{"formula": "intermetallic SrCaPd₂Ga₄", "sg": "Amm2, #38", "xc": "r2SCAN", "ħω_p [eV]": 4.77, "√⟨v_F²⟩ [×10⁵ m/s]": 6.29, "λ × ρ_0 [×10⁻¹⁶ Ω m²]": 14.8, "plasma frequency along the direction where it is lowest [eV]": 4.16, "maximum Drude plasma frequency [eV]": 5.11, "ρ_0λ along the best axis [×10⁻¹⁶ Ω m²]": 13.1}
{"formula": "P63/mmc Zr(10-11) on R-3m NaLuS2(0001), fit 2", "xc": "r²SCAN+rVV10 with HSE06 band edges", "remark": "this method failed a lab check: a barrier's change between two metals on one substrate", "Schottky barrier to the conduction band [eV]": 0.506, "Schottky barrier to the valence band [eV]": 2.74}
{"formula": "Pm3̄m PrCd (100) deposited on Fm3̄m NaCl (100)", "xc": "r²SCAN+rVV10", "remark": "this method failed a lab check: work of separation", "work of separation per unit area [J m-2]": 0.765}
{"formula": "mercurous nitrite", "sg": "P2₁/c, #14", "xc": "HSE06+D3(BJ)", "remark": "doubtful: it relaxed to a cell whose proportions differ from the given one's by over 8%", "calculated bandgap [eV]": 3.46}
{"formula": "Cs2Mo3O9(TeO3)", "sg": "P63", "xc": "r2SCAN", "mean Bader atomic volume of cesium [Å^3]": 35.9, "mean Bader atomic volume of molybdenum [Å^3]": 8.9, "mean Bader atomic volume of tellurium [Å^3]": 17.3, "mean Bader atomic volume of oxygen [Å^3]": 14.8}
{"formula": "Rb₃AgHg₂F₉ (rubidium silver mercury fluoride)", "sg": "P3̄m1, #164", "xc": "r2SCAN", "density of states at the Fermi level with spin-orbit coupling [per eV per atom]": 0.13}
{"formula": "NaBaTbCl₆ (sodium barium terbium chloride)", "sg": "P3̄1c, #163", "xc": "r²SCAN+rVV10 shifted to the HSE06 gap", "refractive index at 589 nm (E ⊥ c)": 1.69, "n (E ∥ c, λ = 589 nm)": 1.68}
{"formula": "Sr3Pd2P4", "sg": "C2/m", "xc": "r2SCAN", "second-order elastic constant C46 [GPa]": -3.4}